Simulation summary

TASK gives OsRb$_3$S$_4$ [I4/mmm] (remark: another spin order may be lower) a net magnetic moment of 1.00 μB per formula unit.